{"compound": "Ti2InC", "space_group": "P63/mmc", "method": "GGA-PBEsol", "conventional cell volume (Z = 2) [Å³]": 117.3, "volume per atom [Å³]": 14.67}
{"compound": "CuGaTe4Zn2", "space_group": "I-42m, tetragonal", "method": "r²SCAN", "unit-cell volume [Å³]": 446.9, "number of atoms in the cell": 16}
{"compound": "zirconia (ZrO2)", "space_group": "Pnma, orthorhombic", "method": "PET-OMAD-S (machine-learned potential)", "unit cell volume [Å³]": 251.0, "number of atoms in the cell": 12, "volume per atom [Å³]": 20.92}
{"compound": "molybdenum monoarsenide (MoAs)", "space_group": "Cmcm, orthorhombic", "method": "HSE", "unit cell volume (24 atoms) [Å³]": 371.6}
{"compound": "ordered W0.5Mo0.5Si2", "space_group": "Cmmm, orthorhombic", "method": "SevenNet-l3i5 (machine-learned potential)", "conventional cell volume (12 atoms) [Å³]": 163.5, "volume per atom [Å³]": 13.62}
{"compound": "CoCr", "space_group": "Pm-3m, cubic", "method": "GGA-PBEsol", "remark": "doubtful", "volume of the conventional unit cell (2 atoms) [Å³]": 22.14, "volume per atom [Å³]": 11.07}
{"compound": "NbO4Tl", "space_group": "P2/c, monoclinic", "method": "SevenNet-0 (machine-learned potential)", "unit cell volume (12 atoms) [Å³]": 158.6, "volume per atom [Å³]": 13.22}
{"compound": "Bi2CdI2", "space_group": "R-3m, rhombohedral", "method": "r2SCAN+D4", "cell volume V (hexagonal axes) [Å³]": 572.6, "number of atoms in the cell": 15}
{"compound": "As6K14OZn3", "space_group": "R-3, rhombohedral", "method": "r2SCAN+rVV10", "conventional cell volume (hexagonal axes, Z = 6) [Å³]": 4887, "volume per atom [Å³]": 33.94}
{"compound": "tetragonal lithium manganese oxide", "method": "r²SCAN", "conventional cell volume (Z = 4) [Å³]": 275.8}
{"compound": "Ga2Pt5Y", "space_group": "Fmmm, orthorhombic", "method": "PET-OMAD-S (machine-learned potential)", "volume of the conventional unit cell [Å³]": 501.4, "number of atoms in the cell": 32}
{"compound": "ordered CdSe0.5S0.5", "space_group": "Cmmm, orthorhombic", "method": "MACE-MPA-0 (machine-learned potential)", "unit-cell volume [Å³]": 473.9, "number of atoms in the cell": 16}
{"compound": "rock-salt CaS", "space_group": "Fm-3m", "method": "SevenNet-l3i5+D3(BJ) (machine-learned potential)", "unit cell volume (Z = 4) [Å³]": 179.4}
{"compound": "A15 Cr3Ge", "method": "GGA-PBEsol", "unit-cell volume (8 atoms) [Å³]": 92.88}
{"compound": "AlPt2Y", "space_group": "P63/mmc, hexagonal", "method": "r²SCAN", "cell volume V [Å³]": 301.6, "number of formula units Z": 4}
{"compound": "Ni3Pt", "space_group": "Fm-3m, cubic", "method": "MACE-MPA-0 (machine-learned potential)", "volume of the conventional unit cell (Z = 4) [Å³]": 197.5, "volume per atom [Å³]": 12.35}
{"compound": "CInMoTa", "space_group": "P-6m2, hexagonal", "method": "PET-MAD-S 1.6 (machine-learned potential)", "cell volume [Å³]": 121.5, "number of formula units Z": 2}
{"compound": "rock salt barium selenide", "method": "PET-OMat-S (machine-learned potential)", "conventional cell volume [Å³]": 299.1, "number of formula units Z": 4, "volume per atom [Å³]": 37.38}
{"compound": "YMoSe3", "space_group": "P-1", "method": "r2SCAN+rVV10", "volume of the conventional unit cell (40 atoms) [Å³]": 915.2}
{"compound": "CuMnO6Te", "space_group": "P42nm, tetragonal", "method": "r²SCAN", "volume of the unit cell [Å³]": 185.9, "number of atoms in the cell": 18}
{"compound": "Pb2FeNbO6", "space_group": "Amm2", "method": "GGA-PBE", "unit cell volume (Z = 2) [Å³]": 267.5}
{"compound": "B11 AgTi", "method": "PET-OMAD-S (machine-learned potential)", "volume of the conventional unit cell (Z = 2) [Å³]": 66.05}
{"compound": "Ga3PrZn", "space_group": "I4mm, tetragonal", "method": "r²SCAN", "volume of the unit cell (Z = 2) [Å³]": 194.1}
{"compound": "F6LiNaZr", "space_group": "P312, trigonal", "method": "PET-MAD-S 1.6 (machine-learned potential)", "volume of the unit cell (Z = 1) [Å³]": 111.1}
{"compound": "AgCl4", "space_group": "C2/m, monoclinic", "method": "r2SCAN+D3(BJ)", "cell volume (Z = 4) [Å³]": 552.1, "volume per atom [Å³]": 27.61}
{"compound": "sulvanite-type copper tantalum selenide", "method": "GGA-PBEsol", "conventional cell volume (Z = 1) [Å³]": 176.5}
{"compound": "Ga2Li2MgN8Sr4Zn3", "space_group": "P1, triclinic", "method": "r²SCAN", "unit-cell volume [Å³]": 267.2, "number of formula units Z": 1}
{"compound": "BaGeNa2Te4", "space_group": "I-42m, tetragonal", "method": "HSE", "conventional cell volume (Z = 2) [Å³]": 528.2, "volume per atom [Å³]": 33.01}
{"compound": "As3Ga2In2P", "space_group": "Pmm2, orthorhombic", "method": "HSE", "unit cell volume (8 atoms) [Å³]": 199.4}
{"compound": "bismuth oxyfluoride (BiOF)", "space_group": "I4/m, tetragonal", "method": "HSE", "cell volume V (24 atoms) [Å³]": 472.8, "volume per atom [Å³]": 19.70}
{"compound": "Ba4RhAsCl2", "space_group": "P2/m", "method": "GGA-PBEsol", "volume of the conventional unit cell [Å³]": 267.5, "number of formula units Z": 1}
{"compound": "C14 Laves phase NbFe2", "space_group": "P63/mmc", "method": "vdW-DF-cx", "cell volume (12 atoms) [Å³]": 149.4, "volume per atom [Å³]": 12.45}